{"compound": "C₁₆H₁₆N₂O₄", "space_group": "#2", "method": "r2SCAN+SOC", "spin splitting ΔEVB [meV]": 0.00, "valence-band linear Rashba/Dresselhaus spin-splitting coefficient [eV Å]": 0.00, "conduction band spin-splitting energy [meV]": 0.00, "coefficient α of the linear-in-k spin splitting in the conduction band [eV Å]": 0.00}
{"compound": "F₄NiSr", "space_group": "#63", "method": "r2SCAN+U shifted to the HSE06 gap", "direct absorption edge (α = 1 μm⁻¹) [eV]": 6.48, "calculated energy difference ΔE (absorption onset minus band gap) [eV]": 0.12, "direct absorption edge (α = 10 μm⁻¹) [eV]": 6.97, "α_direct at λ = 589 nm [per μm]": 0.00, "ideal PCE at 0.5 μm absorber thickness (direct transitions only) [%]": 0.0}
{"compound": "AuPdRhZr", "space_group": "#47", "method": "r²SCAN", "electric field gradient Vzz at Pd [×10²¹ V/m²]": -7.04, "electric field gradient asymmetry η at the palladium nucleus": 0.54, "magnitude of the Pd quadrupole coupling constant [MHz]": 112, "highest-frequency Pd NQR line [MHz]": 32.1}
{"compound": "crystalline MoZrN₂ gate on a-Al₂O₃, with 7 O/nm² at the interface", "method": "r²SCAN", "remark": "a learned potential made the glass; this method failed its lab check", "metal gate effective work function [eV]": 5.321}
{"compound": "Y2TeSe", "space_group": "R3m", "method": "r2SCAN+rVV10", "Y 4d contribution to N(EF) in states per eV per Y atom": 0.17, "Te 5s contribution to N(EF) in states per eV per Te atom": 0.002, "Te 5p contribution to N(EF) in states per eV per Te atom": 0.015, "Se 4p contribution to N(EF) in states per eV per Se atom": 0.012}
{"compound": "AsCu₂PZr₈", "space_group": "#83", "system": "external pressure of 20 GPa", "method": "GGA-PBEsol", "atomic volume [Å3/atom]": 16.5}
{"compound": "chalcopyrite ZnSnP2", "space_group": "I-42d", "method": "r²SCAN", "cell parameter a [angstrom]": 5.652, "c [angstrom]": 11.31, "expt.": "a = 5.65, c = 11.3 Å (chalcopyrite, 298 K)"}
{"compound": "GeHfSe₆", "space_group": "#12", "method": "HSE", "calculated Eg (direct) [eV]": 0.68, "calculated band gap with SOC [eV]": 0.65, "calculated direct band gap with SOC [eV]": 0.65}
{"compound": "BiS₂", "space_group": "#12", "system": "temperature: 300 K", "method": "r2SCAN+rVV10", "heat-carrier mean free path (median) [nm]": 17, "v_median of heat-carrying phonons [km s⁻¹]": 1.5, "median lifetime of the phonons responsible for heat conduction [ps]": 12}
{"compound": "Hf₂S₄Se₂Zr", "space_group": "#156", "method": "DFT-LDA", "remark": "doubtful: it includes the strain energy of another functional's geometry", "ΔHf [eV/atom]": -1.57}
{"compound": "IrSSb", "space_group": "#61", "method": "r²SCAN", "electric field gradient Vzz at Sb [×10²¹ V/m²]": 42.7, "electric field gradient asymmetry η at the antimony nucleus": 0.11, "magnitude of the Sb quadrupole coupling constant [MHz]": 560, "highest-frequency Sb NQR line [MHz]": 168, "electric field gradient Vzz at S [×10²¹ V/m²]": 3.57, "electric field gradient asymmetry η at the sulfur nucleus": 0.80}
{"compound": "InS₆Sm₃", "space_group": "#58", "method": "HSE", "remark": "4f levels left out", "calculated Eg (direct) [eV]": 1.75}
{"compound": "ZrMo4", "space_group": "I4/m", "system": "(100) surface, 7.2 Å film", "method": "MACE-MPA-0 (machine-learned potential)", "specific surface energy [J/m²]": 2.47}
{"compound": "BaIr2Ga5", "space_group": "Immm", "method": "r²SCAN", "distance between the nearest iridium and gallium atoms [angstrom]": 2.34, "distance between the nearest barium and gallium atoms [angstrom]": 3.57}
{"compound": "Ba₂LuNpO₆", "space_group": "#225", "method": "r²SCAN", "net spin moment [μ_B/atom]": 0.00}
{"compound": "Al₇Au₃Er", "space_group": "#167", "method": "r²SCAN", "reflectivity at 450 nm [%]": 58, "reflectivity at 550 nm [%]": 58, "reflectivity at 633 nm [%]": 58, "reflectivity at 650 nm [%]": 58}